Formula & Space group & Method & Remark & Result \\
\hline
TlWSbO6 & Ima2 & r2SCAN & - & r2SCAN band gap without spin-orbit coupling 3.36 eV \\
P2$_1$/c barium orthotitanate (001) covered by Pnma strontium metatantalate (101) & - & r2SCAN+rVV10 & - & separation work 1.83 J m⁻²; minimum atom–atom distance between film and substrate 2.03 Å; interface dipole potential 1.72 eV \\
NaSrRhF6 & P312 & LDA & doubtful: it includes the strain energy of another functional's geometry & formation enthalpy -2.78 eV atom⁻¹ \\
KTeI$_3$ & P1 & r2SCAN+rVV10 & - & E_above_hull 73 meV per atom; E$_{coh}$ per atom 2.26 eV atom⁻¹; calculated density 4.20 g/cm³; E$_{form}$ (SOC) -0.689 eV atom⁻¹ \\